Computed values

r2SCAN+rVV10 predicts that Ga4Sb3As in No. 215 has an E_f of -0.24 eV atom⁻¹.
DFT (PBEsol) predicts that CaMgTe2O8 in No. 164 has an E_f of -1.58 eV atom⁻¹.
r2SCAN+rVV10 predicts that Ca4SbAsO in No. 107 has an E_f of -1.93 eV atom⁻¹.
DFT (r2SCAN) gives AuGeSi in No. 38 an E_f of 0.08 eV atom⁻¹.